DFT results

Within DFT (r2SCAN), YHf2Rh3 (P4/mmm) is found to have a volume of the unit cell of 109.7 Å³ and a number of formula units Z of 1. ReVSi4 (No. 12) was studied in DFT (PBE), where its cell volume V equals 155.6 Å³ and its number of formula units Z equals 2. Within optB88-vdW, ordered TiSSe0.5Te0.5 (No. 156) is found to have a cell volume of 135.4 Å³, a number of atoms in the cell of 6 and a volume per atom of 22.56 Å³. Within DFT (PBEsol), Sr4Te3O (No. 221) is found to have a conventional cell volume of 261.1 Å³ and a number of formula units Z of 1. Within rev-vdW-DF2, Zr2SnSe6 (C2/m) is found to have a volume of the conventional unit cell (Z = 2) of 476.7 Å³. Co2MnCr (No. 123) was studied in DFT (r2SCAN), where its volume of the unit cell equals 47.80 Å³ and its number of atoms in the cell equals 4. CrNbVO6 (P312) was studied in DFT (PBE), where its unit cell volume equals 94.59 Å³, its number of atoms in the cell equals 9 and its volume per atom equals 10.51 Å³. Within SevenNet-l3i5 (machine-learned potential), ordered Zr0.5Ti0.5H (No. 6) is found to have a volume of the unit cell of 140.0 Å³ and a number of atoms in the cell of 12. strontium orthotellurate (No. 14) was studied in DFT (r2SCAN), where its unit cell volume equals 298.0 Å³ and its number of formula units Z equals 2. AlSc2N3 (No. 164) was studied in PET-OMAD-S (machine-learned potential), where its unit-cell volume equals 145.3 Å³ and its number of atoms in the cell equals 12. WCs2O2Cl2F2 (No. 44) was studied in DFT (r2SCAN), where its cell volume (Z = 2) equals 427.3 Å³. RuPt3 (Cmmm) was studied in DFT (PBEsol), where its cell volume equals 116.8 Å³ and its number of atoms in the cell equals 8.